Calculated properties

[DFT-r2SCAN] Y2Ru2O7 in Fd-3m: magnetisation with spins free to turn = 0.00 T